First-principles data

Compound  Symmetry  Case  Method  Remark  Frequency below which heat is carried (50%) [cm-1]  Frequency below which heat is carried (90%) [cm-1]
HoSF  P4/nmm  at 600 K  r2SCAN  -  68  237
delafossite YCuO2  R-3m  at 600 K  r2SCAN  -  56  162
AlB2-type manganese diboride  P6/mmm, no. 191  at a temperature of 300 K  r2SCAN  -  137  479
BaGe₂P₂  P4₂mc, no. 105  at a temperature of 600 K  r2SCAN  -  30  88
MnInCrO4  Imma  at 600 K  r2SCAN+U  -  61  180
LiGeTaO5  P21/c  at 300 K  r2SCAN  -  63  157
PbGe(PO4)2  C2/c  at 600 K  r2SCAN  -  151  592
ZrK₄Te₄  P4₂/nmc, no. 137  at a temperature of 300 K  r2SCAN+rVV10  -  17  47
CuAu-ordered AlInAs₂  P4̄m2, no. 115  at a temperature of 600 K  r2SCAN+rVV10  -  48  108
Ga₃InN₄  Cm, no. 8  at a temperature of 300 K  r2SCAN  -  85  193
ZnMg₃O₄  P4/mmm, no. 123  at a temperature of 300 K  r2SCAN  -  87  354
GaMgYS₄  Imma, no. 74  at a temperature of 600 K  r2SCAN  -  49  131
HP-potassium triborate  -  at a temperature of 300 K  r2SCAN  -  150  565
MgWO4  C2/c  at 300 K  r2SCAN+rVV10  -  59  285
tungsten trioxide  P2₁2₁2₁, no. 19  at a temperature of 600 K  r2SCAN  -  86  343
aluminum monotelluride  P6₃/mmc, no. 194  at a temperature of 300 K  r2SCAN+rVV10  -  54  86
alpha-NaAlO2  R-3m  at 600 K  r2SCAN  -  208  469
ZnCN2  I-42d  at 300 K  r2SCAN  -  53  123
Al₂ZnSeS₃  P1, no. 1  at a temperature of 600 K  r2SCAN  -  47  83
CsCl-type cobalt monosilicide  Pm3̄m, no. 221  at a temperature of 600 K  r2SCAN  These force constants put the top of the spectrum at 397 cm⁻¹, where frozen waves give 421, so the fit is doubtful  153  290
Gd3CdAlS7  P63  at 600 K  r2SCAN  -  33  85
dehydroxylated pyrophyllite (Al2Si4O11)  P-1  at 300 K  r2SCAN+rVV10  -  140  365
PdCa₄O₆  R3̄c, no. 167  at a temperature of 300 K  r2SCAN  -  85  264
Cu2CdSnSe3S  Cm  at 300 K  r2SCAN  -  25  56
NbCu₃SeS₃  R3m, no. 160  at a temperature of 600 K  r2SCAN  -  39  64
In₃BiSr₂O₈  R3m, no. 160  at a temperature of 300 K  r2SCAN  -  39  129
Zr₂FeS₄  Cm, no. 8  at a temperature of 300 K  r2SCAN  -  54  102
NiMnO2F2  P2/c  at 600 K  r2SCAN+U  -  100  259
Ba3(BO3)As  P63/mmc  at 300 K  r2SCAN  -  40  203
Sr6HoSc(BO3)6  R-3  at 600 K  r2SCAN  -  51  237
La₄N₂S₃  Pnnm, no. 58  at a temperature of 300 K  r2SCAN  -  50  138
AlCd₂AgS₄  I4̄2m, no. 121  at a temperature of 300 K  r2SCAN  -  24  70